DFT results

[r2SCAN+rVV10 with HSE06 band edges] AlOCl on MoO3: electron barrier from the bottom layer into the top layer = 5.21 eV